Calculated properties

With r²SCAN, we obtain for Ba3Cu2HgO6 (space group P4/mmm) a magnetic transition temperature from mean-field theory (MFT) of 322 K, a T$_{CW}$ of -329 K, a width of the magnon spectrum of 515 meV, a highest magnon speed of 130 km/s and a minimum magnon velocity v$_{min}$ of 12 km/s.
Calculations on V$_6$FeAl (space group Pm$\bar{3}$) with r²SCAN yield a magnetic transition temperature from mean-field theory (MFT) of 327 K, a T$_{CW}$ of -806 K and a width of the magnon spectrum of 212 meV.
Calculations on LaNiF$_5$ (space group C2/c) with r2SCAN+U yield a magnetic transition temperature from mean-field theory (MFT) of 44 K, a T$_{CW}$ of -45 K, a width of the magnon spectrum of 12 meV and a highest magnon speed of 6.9 km/s.
With r²SCAN, we obtain for Sc$_2$FeCu (space group P4/mmm) a magnetic transition temperature from mean-field theory (MFT) of 1030 K and a T$_{CW}$ of 1030 K.
With r²SCAN, we obtain for Na$_3$Cr$_2$P$_3$S$_{12}$ (space group P2$_1$/c) a magnetic transition temperature from mean-field theory (MFT) of 56 K, a T$_{CW}$ of 24 K, a width of the magnon spectrum of 16 meV and a highest magnon speed of 3.4 km/s.
Calculations on BaCu$_2$Ge$_2$O$_7$ (space group Pnma) with r²SCAN yield a magnetic transition temperature from mean-field theory (MFT) of 189 K, a T$_{CW}$ of -173 K, a width of the magnon spectrum of 117 meV and a highest magnon speed of 59 km/s.
Calculations on Pd(BF$_4$)F (space group P4/n) with r²SCAN yield a magnetic transition temperature from mean-field theory (MFT) of 595 K, a T$_{CW}$ of -594 K, a width of the magnon spectrum of 154 meV, a highest magnon speed of 96 km/s and a minimum magnon velocity v$_{min}$ of 14 km/s.
Calculations on V5W4Mn (space group P4/mmm) with r²SCAN yield a magnetic transition temperature from mean-field theory (MFT) of 2110 K, a T$_{CW}$ of -2890 K and a width of the magnon spectrum of 814 meV.
With r²SCAN, we obtain for Ti$_4$MnRh (space group P4/mmm) a magnetic transition temperature from mean-field theory (MFT) of 542 K, a T$_{CW}$ of 517 K and a width of the magnon spectrum of 394 meV.
With r²SCAN, we obtain for Hf2Co2In (space group Immm) a magnetic transition temperature from mean-field theory (MFT) of 561 K, a T$_{CW}$ of 561 K and a width of the magnon spectrum of 759 meV.
With r²SCAN, we obtain for ScZr$_2$Ga$_2$ (space group P4/mbm) a magnetic transition temperature from mean-field theory (MFT) of 115 K, a T$_{CW}$ of 114 K and a width of the magnon spectrum of 340 meV.
With r²SCAN, we obtain for MgZrTi (space group Cmcm) (remark: The state that began with all its spins parallel has lost its moments, and lies 5.9 meV per spin above this order in r2SCAN, which is far less than parallel spins do in the model. So its spins don't follow the model, and none of these values can be relied on) a magnetic transition temperature from mean-field theory (MFT) of 292 K and a T$_{CW}$ of -315 K.